Task: estimate the r²SCAN result for Cr₂CaBaO₈ (P3̄m1).
Answer: calculated band-gap energy 3.0 eV

Q: What does PET-OMat-S (machine-learned potential) give for TiMo2Al2 (P4/mbm)?
A: The bulk modulus K is 161 GPa.

Task: estimate the a dielectric-dependent hybrid with spin–orbit coupling result for the SrHfO₃/Ba₀.₅Pb₀.₅Hf₀.₇₅Ti₀.₂₅O₃ heterojunction on KNbO₃(001) (remark: this method failed a lab check: barrier for electrons).
Answer: CBO (second layer − the first layer) -1.50 eV

Task: estimate the r²SCAN result for ZnHg₂PbSe₄ (Pm) (remark: doubtful).
Answer: m_h* (harmonic average over directions) 0.932 m0